compound & symmetry & system & method & result & lab value \\
\hline
chalcopyrite copper gallium sulfide & - & - & DFT-r2SCAN & density 4.41 g/cm³; energy above competing phases -79 meV/atom; cohesive energy 3.87 eV/atom & density = 4.37 g/cm³ (gallite, chalcopyrite type, from X-ray cell) \\
K3Cu3Sb2 & R-3m, rhombohedral & - & DFT-HSE06 & calculated least direct gap 1.82 eV; density 3.92 g/cm³; energy above competing phases 3 meV/atom & - \\
ordered Ge0.25Si0.75 & P3m1, trigonal & -3% equibiaxial strain in (0001), other strain components zero & DFT-r2SCAN & mean distance to the nearest neighbour 2.320 Å; shortest distance from Ge to its first shell of neighbours 2.330 Å; longest distance from Ge to its first shell of neighbours 2.383 Å & - \\
Nb3Re2RuGe3 & Ima2, orthorhombic & - & DFT-r2SCAN & volume 15.7 Å³/atom & - \\
niobium gallium carbide MAX phase & - & - & DFT-PBEsol & resistivity from phonons at 300 K (in the basal plane) 16.78 μΩ cm; resistivity from phonons at 300 K (along c) 42.30 μΩ cm; electron-phonon coupling constant λ 0.387; electrons' mean free path at 300 K 6.785 nm & - \\
BeCdSSe & P3m1, trigonal & - & DFT-PBEsol & hole mass (harmonic mean over directions) 0.352 m_e; shear modulus (Hill average) 25.32 GPa; Young's modulus (Hill average) 66.97 GPa; elastic constant C11 83.99 GPa; elastic constant C12 43.65 GPa & - \\
In2AlAs3 & P-3m1, trigonal & - & DFT-PBEsol & volume 21.1 Å³/atom & - \\
NbOBr3 (niobium oxytribromide) & P-421m, tetragonal & - & r²SCAN+D4 & density 4.32 g/cm³; energy above competing phases -17 meV/atom & - \\